Within r2SCAN, NaTl2In (space group Fm-3m, no. 225) is found to have a net magnetic moment of 0.0 μB per atom.
Within r2SCAN, rock-salt BaSe (space group Fm-3m) is found to have a net magnetic moment of 0.0 μB per atom.
Within r2SCAN, SrIr3Si2 (space group P6/mmm, no. 191) is found to have a net magnetic moment of 0.0 μB per atom.
Within r2SCAN, RbLa3Te4 (space group R-3m, no. 166) is found to have a net magnetic moment of 0.0 μB per atom.
Gd2O3 (space group Pnma, no. 62) was studied in PBE, where its net magnetic moment equals 0.0 μB per atom.
YSbO2I2 (space group Cm, no. 8) was studied in r²SCAN+rVV10, where its net magnetic moment equals 0.0 μB per atom.
Within r2SCAN, TiNi3H4 (space group Pm-3m, no. 221) is found to have a net magnetic moment of 0.0 μB per atom.
Within r²SCAN+rVV10, Ca3(CN2)Te2 (space group C2/m, no. 12) is found to have a net magnetic moment of 0.0 μB per atom.
LiNiMn2O6 (space group R3) was studied in r²SCAN+U, where its net magnetic moment equals 0.0 μB per atom.
Within PBE, KAgCd4As2 (space group R-3m, no. 166) is found to have a net magnetic moment of 0.0 μB per atom.
Within r2SCAN, Na2S2O6 (space group Fdd2) is found to have a net magnetic moment of 0.0 μB per atom.
HgTh(AsO4)2 (space group I-4m2) was studied in r²SCAN+rVV10, where its net magnetic moment equals 0.0 μB per atom.